Sn$_3$GeSi$_2$N$_8$ (space group Pm, No. 6) by PBE => unit cell volume 192.0 Å³, number of formula units Z 1
La$_2$YRh$_3$C$_6$ (space group C2, No. 5) by PBEsol (remark: doubtful: it relaxed to a cell whose proportions differ from the given one's by over 8%) => unit cell volume (Z = 2) 337.7 Å³, volume per atom 14.07 Å³
LiMgB (space group F-43m) by PBEsol => unit cell volume 175.6 Å³, number of formula units Z 4
Fe3Al2Si4 (space group Cmcm) by BEEF-vdW => unit cell volume 449.3 Å³, number of atoms in the cell 36
WRuZn (space group P4/nmm, No. 129) by r²SCAN => unit cell volume 86.40 Å³, number of formula units Z 2, volume per atom 14.40 Å³
MgTiRh6B (space group F-43m) by r²SCAN => unit cell volume 485.6 Å³, number of atoms in the cell 36
CsRbSnI$_6$ (space group F$\bar{4}$3m, No. 216) by MACE-MPA-0 (machine-learned potential) => unit cell volume 1701 Å³, number of atoms in the cell 36, volume per atom 47.25 Å³
Ga$_3$AlP$_2$Sb$_2$ (space group P3m1, No. 156) by r²SCAN => unit cell volume (8 atoms) 195.4 Å³, volume per atom 24.43 Å³
Li$_3$Mn$_2$ZnAs$_3$ (space group P3m1, No. 156) by r2SCAN+rVV10 => unit cell volume 158.0 Å³, number of formula units Z 1, volume per atom 17.55 Å³
KNaSmTaO$_5$ (space group P4/nmm, No. 129) by r²SCAN => unit cell volume 266.4 Å³, number of formula units Z 2
NiAs-type VS (space group P63/mmc) by LDA => unit cell volume (4 atoms) 50.14 Å³
Mg3Mn3Se4Te2 (space group P3m1) by r²SCAN (remark: not the ground state) => unit cell volume 338.2 Å³, number of atoms in the cell 12